{"formula": "glassy 62.8HfO2·30.9TiO2·6.4Y2O3", "xc": "r2SCAN+rVV10", "remark": "a learned potential made the glass", "harmonic heat capacity (100 K) [J/(g K)]": 0.136, "harmonic heat capacity (150 K) [J/(g K)]": 0.209, "harmonic heat capacity (200 K) [J/(g K)]": 0.266, "harmonic heat capacity (250 K) [J/(g K)]": 0.310, "harmonic heat capacity (300 K) [J/(g K)]": 0.342, "harmonic heat capacity (400 K) [J/(g K)]": 0.382}
{"formula": "C10H13BiI2O2", "sg": "C2/c", "xc": "r2SCAN+rVV10", "electrons per atom (filled shells, Bi 6p)": 2.1, "band centre from the valence band top (filled shells, Bi 6p) [eV]": -2.93, "electrons per atom (filled shells, O 2p)": 4.2, "band centre from the valence band top (filled shells, O 2p) [eV]": -4.90, "electrons per atom (filled shells, I 5p)": 5.5, "band centre from the valence band top (filled shells, I 5p) [eV]": -0.79}
{"formula": "Ag2CdSiTeSe3", "sg": "Cm", "xc": "r2SCAN+rVV10", "elastic constant (C44) [GPa]": 18.2, "elastic constant (C55) [GPa]": 15.2, "elastic constant (C66) [GPa]": 8.4, "elastic constant (C15) [GPa]": 3.0, "elastic constant (C25) [GPa]": 3.5, "elastic constant (C35) [GPa]": 4.6}
{"formula": "Fe4CoAl", "sg": "P4/mmm", "case": "(103)-oriented surface", "xc": "r²SCAN", "surface energy [J/m2]": 2.31}
{"formula": "ordered FeGe0.5Si0.5", "sg": "P4/mmm", "xc": "r²SCAN", "remark": "metallic, and in good metals electrons carry most of the heat", "bulk over shear modulus": 2.77, "longitudinal sound speed [km/s]": 6.58, "transverse sound speed [km/s]": 3.24, "mean sound speed [km/s]": 3.64, "Debye temperature [K]": 489, "minimum lattice thermal conductivity [W/(m K)]": 1.5}
{"formula": "Pm-3m SrZrO3(110)/Fm-3m RbBr(110)", "xc": "r2SCAN+rVV10 with HSE06 band edges", "valence offset (film less substrate) [eV]": 0.415, "conduction offset (film less substrate) [eV]": -0.0961}
{"formula": "SrMgNiZn2", "sg": "Imm2", "xc": "r²SCAN", "reflectance (450 nm) [%]": 66, "reflectance (550 nm) [%]": 68, "reflectance (633 nm) [%]": 68, "reflectance (650 nm) [%]": 68}
{"formula": "Sr2Zn2O2TeSe", "sg": "P3m1", "case": "electrons", "xc": "HSE06 + SOC", "Seebeck coefficient at 300 K (doping 1e+18 per cm³) [μV/K]": -319, "Seebeck coefficient at 300 K (doping 1e+19 per cm³) [μV/K]": -142, "Seebeck coefficient at 300 K (doping 1e+20 per cm³) [μV/K]": -42}
{"formula": "SnV2O6", "sg": "C2/m", "xc": "r²SCAN", "shear modulus [GPa]": 84.3, "Young's modulus [GPa]": 219, "Poisson ratio": 0.30, "density [g/cm³]": 5.24, "hydrostatic bulk modulus [GPa]": 180, "universal anisotropy index": 0.51}
{"formula": "Fe2CoNi2", "sg": "R-3m", "case": "(10-11) surface, 8.5 Å film", "xc": "GGA-PBEsol", "net magnetic moment [μB/atom]": 1.64}
{"formula": "La3Si2", "sg": "Immm", "xc": "r²SCAN", "interband ε2 (3 eV)": 13, "interband ε2 (5 eV)": 8.5}
{"formula": "ScIn(PO4)2", "sg": "I-4m2", "xc": "r²SCAN", "mean Bader charge (Sc) [e]": 2.21, "mean Bader charge (In) [e]": 2.17, "mean Bader charge (P) [e]": 3.88, "mean Bader charge (O) [e]": -1.52}